DFT results

According to r²SCAN, YHfAs2 (#166) has a Fermi-level DOS projected onto Y 4d orbitals (per eV per Y atom) of 0.39, a Fermi-level DOS projected onto Hf 5d orbitals (per eV per Hf atom) of 0.83, a Fermi-level DOS projected onto As 4s orbitals (per eV per As atom) of 0.007 and a Fermi-level DOS projected onto As 4p orbitals (per eV per As atom) of 0.11.